Calculated properties

When a (001) film of YIr4Ga6 (about 9 Å thick (on the ordered crystal's own axes)) is calculated with r2SCAN, the electronic density of states near the Fermi level (within about 0.2 eV) is 0.490 states/eV per atom.

We ran r2SCAN+SOC on CuSn2Sb (space group R3m) and found that its electronic density of states near the Fermi level (within about 0.2 eV) is 0.464 states/eV per atom.

When Nb7 Ta1 (space group I4/mmm) is calculated with PBEsol, the electronic density of states near the Fermi level (within about 0.2 eV) is 1.482 states/eV per atom, the isotropic shear modulus μ (Hill approximation) is 35.08 GPa, the isotropic Young's modulus in the Voigt–Reuss–Hill (VRH) scheme is 99.03 GPa, the single-crystal elastic constant C11 is 230.4 GPa, the single-crystal elastic constant C12 is 186.2 GPa and the single-crystal elastic constant C13 is 143.0 GPa.

We ran PBEsol on B1 Ge1 (space group Iba2) (at the lattice parameters of GeC) and found that its electronic density of states near the Fermi level (within about 0.2 eV) is 0.300 states/eV per atom.

When CaNiCu4 (space group P-6m2) is calculated with LDA, the electronic density of states near the Fermi level (within about 0.2 eV) is 0.362 states/eV per atom.

When Al1 Mn1 Os1 (space group P4/nmm) (-1% strain applied along the [100] axis) is calculated with r2SCAN, the electronic density of states near the Fermi level (within about 0.2 eV) is 0.810 states/eV per atom, the strain energy is 1.062 meV/atom and the axial stress under uniaxial loading (tensile positive) is -2.916 GPa.

We ran HISS on Ga2 Pt1 Zr2(100) (space group P4/mbm) (9.7-Å-thick slab) and found that its electronic density of states near the Fermi level (within about 0.2 eV) is 0.427 states/eV per atom.

When C49 TiSi2 (space group Cmcm) is calculated with PBEsol, the electronic density of states near the Fermi level (within about 0.2 eV) is 0.264 states/eV per atom.